First-principles data

With r²SCAN+U, we obtain for CsMnGa2(PO4)3·2H2O [C2/c, monoclinic] a vibrational contribution to the entropy at 50 K of 38 J/(mol K), a vibrational contribution to the entropy at 100 K of 118 J/(mol K), a vibrational contribution to the entropy at 200 K of 280 J/(mol K), a vibrational contribution to the entropy at 298 K of 418 J/(mol K), a vibrational contribution to the entropy at 600 K of 732 J/(mol K) and a vibrational contribution to the entropy at 1000 K of 1007 J/(mol K). Calculations on CsBrF [I4/mmm] with r²SCAN+rVV10 yield a vibrational contribution to the entropy at 50 K of 27.9 J/(mol K), a vibrational contribution to the entropy at 100 K of 61.8 J/(mol K), a vibrational contribution to the entropy at 200 K of 106.5 J/(mol K), a vibrational contribution to the entropy at 298 K of 135.0 J/(mol K), a vibrational contribution to the entropy at 600 K of 186.3 J/(mol K) and a vibrational contribution to the entropy at 1000 K of 224.1 J/(mol K).